{"compound": "Pnma SrGd2O4(100) on Fd-3m Si(111), fit 2", "method": "r2SCAN+rVV10", "shortest distance across [Å]": 1.69}
{"compound": "P63/mmc Tl(10-10) on I4/mcm SrS2(112)", "method": "r2SCAN+rVV10", "shortest distance across [Å]": 2.96, "interface dipole [eV]": 0.50}